{"formula": "Ga6AlSb7 (gallium aluminum antimonide)", "sg": "R3m", "xc": "r2SCAN+D4", "remark": "doubtful: it includes the strain energy of another functional's geometry", "E_form [eV per atom]": -0.2}
{"formula": "Mg6GaO8 (magnesium gallium oxide)", "sg": "Fm-3m", "xc": "DFT (r2SCAN)", "E_form [eV per atom]": -2.7}